{"formula": "MnRhAsBi", "sg": "P3m1", "xc": "SCAN", "remark": "another spin order may be lower", "net magnetic moment [μB/formula unit]": 4.27}
{"formula": "TaVTc2", "sg": "Fm-3m", "xc": "r²SCAN", "net magnetic moment [μB/formula unit]": 0.00}
{"formula": "Li3MnCl5", "sg": "P2/m", "xc": "r2SCAN+U", "remark": "the magnetic order is undecided", "net magnetic moment [μB/formula unit]": 5.00}
{"formula": "W3Si8N14", "sg": "P-6m2", "xc": "r²SCAN", "net magnetic moment [μB/formula unit]": 0.00}
{"formula": "K3Cu2Cl9", "sg": "C2/c", "xc": "r²SCAN", "net magnetic moment [μB/formula unit]": 0.00}
{"formula": "CaAg2", "sg": "I4/mmm", "xc": "r²SCAN", "net magnetic moment [μB/formula unit]": 0.00}
{"formula": "MoCo", "sg": "Pm-3m", "xc": "WC", "remark": "not the ground state", "net magnetic moment [μB/formula unit]": 2.00}
{"formula": "HoNi5Zn7", "sg": "Imm2", "xc": "r²SCAN", "remark": "4f moments left out", "net magnetic moment [μB/formula unit]": 0.00}
{"formula": "CaGeN2", "sg": "R-3m", "xc": "r²SCAN", "net magnetic moment [μB/formula unit]": 0.00}
{"formula": "NaBiSiO5", "sg": "P-1", "xc": "r²SCAN", "net magnetic moment [μB/formula unit]": 0.00}
{"formula": "NbMn8Co3", "sg": "P3m1", "xc": "N12", "remark": "another spin order may be lower", "net magnetic moment [μB/formula unit]": 3.49}
{"formula": "NaRhSeS", "sg": "P3m1", "xc": "r²SCAN", "net magnetic moment [μB/formula unit]": 0.00}
{"formula": "YMoO4", "sg": "I4_1/amd", "xc": "HSE06", "remark": "another spin order may be lower", "net magnetic moment [μB/formula unit]": 1.00}
{"formula": "Y3Bi5Se12", "sg": "Cm", "xc": "r2SCAN+rVV10", "net magnetic moment [μB/formula unit]": 0.00}
{"formula": "KMoO3", "sg": "Pm-3m", "xc": "r²SCAN", "net magnetic moment [μB/formula unit]": 0.1}
{"formula": "thortveitite-type In2Ge2O7", "sg": "C2/m", "xc": "PBE0", "net magnetic moment [μB/formula unit]": 0.00}
{"formula": "Rb2PbO2", "sg": "P-1", "xc": "r2SCAN+rVV10", "net magnetic moment [μB/formula unit]": 0.00}
{"formula": "NaTlO", "sg": "C2/m", "xc": "r²SCAN", "net magnetic moment [μB/formula unit]": 0.00}
{"formula": "Co3Sb4O6F6", "sg": "I-43m", "xc": "PBE", "net magnetic moment [μB/formula unit]": 0.00}
{"formula": "TiMoB2", "sg": "Pmc21", "xc": "r²SCAN", "net magnetic moment [μB/formula unit]": 0.00}
{"formula": "FeO", "sg": "Cmcm", "xc": "LDA", "net magnetic moment [μB/formula unit]": 0.00}
{"formula": "K3BiTe3", "sg": "P2_13", "xc": "HSE06+D3", "net magnetic moment [μB/formula unit]": 0.00}
{"formula": "U3MnSb5", "sg": "P63/mcm", "xc": "r²SCAN", "net magnetic moment [μB/formula unit]": 12.02}
{"formula": "Fe2ScF9", "sg": "P-3m1", "xc": "r2SCAN+U", "net magnetic moment [μB/formula unit]": 0.00}